Simulation summary

With SG4, we obtain for C6HgN6Ni (No. 225) a static ε_r of 5. Calculations on InPPt4 (No. 123) with r²SCAN yield an elastic constant C11 of 249 GPa, an elastic constant C12 of 211 GPa, an elastic constant C13 of 120 GPa, an elastic constant C33 of 240 GPa, an elastic constant C44 of 34.0 GPa and an elastic constant C66 of 149 GPa. With r²SCAN, we obtain for Mg2Ge2As3P (C2) (at 600 K) an ω at 50% κ_ph accumulation (100 nm grains) of 60 cm-1 and an ω at 90% κ_ph accumulation (100 nm grains) of 133 cm-1. Calculations on ZrCu5 (F-43m) with the RPA on the volume (on r²SCAN's orbitals) yield a V_RPA of 13.34 Å³/atom.